Nb3TaC3 (R3m) was studied in r2SCAN, where its density of states N(E) averaged over approximately EF ± 0.2 eV equals 0.284 states/eV per atom.